r2SCAN meta-GGA run on MnRh2Te2Se2 (space group C2/m, monoclinic) finished: states at Fermi level with spin-orbit coupling = 0.08 per eV per atom
r2SCAN meta-GGA run on ordered ZnGa0.5Al2.5 (space group Cmcm, orthorhombic) finished: resistivity times mean free path along worst axis = 11.9 ×10⁻¹⁶ Ω m²
r²SCAN+rVV10 run on ordered LaSb0.75As0.25 (space group Cmmm, orthorhombic) finished: elastic constant (C11) = 105 GPa, elastic constant (C12) = 17.7 GPa, elastic constant (C13) = 57.3 GPa, elastic constant (C22) = 145 GPa, elastic constant (C23) = 18.2 GPa, elastic constant (C33) = 104 GPa
r2SCAN meta-GGA run on delafossite LuAgO2 (space group R-3m, rhombohedral) finished: mean Bader charge (Ag) = 0.49 e, mean Bader charge (Lu) = 2.19 e, mean Bader charge (O) = -1.34 e
r²SCAN+U run on NiAl2O4 (space group P4122) finished: field gradient Vzz (Ni) = 0.32 ×10²¹ V/m², field gradient's asymmetry (Ni) = 0.27, quadrupole coupling size (Ni) = 1.25 MHz, highest NQR line (Ni) = 0.633 MHz
HSE06 hybrid DFT run on gamma-lanthanum metaborate finished: computed band gap = 7.34 eV
r²SCAN + spin-orbit coupling run on Zn4V2O9 (space group P21, monoclinic), free holes finished: highest power factor over relaxation time (300 K) = 10 ×10¹⁰ W/(m K² s), highest power factor over relaxation time (600 K) = 15 ×10¹⁰ W/(m K² s), highest power factor over relaxation time (900 K) = 15 ×10¹⁰ W/(m K² s)
r²SCAN+rVV10 run on OsSe2Cl12 (space group Fdd2, orthorhombic) finished: electron density of states mass = 10 m_e, effective density of conduction states at 300 K = 8.4e+20 per cm³, distance to the next conduction band of its spin = 0.09 eV, hole mass = 7.6 m_e, hole density of states mass = 6.6 m_e, effective density of valence states at 300 K = 4.3e+20 per cm³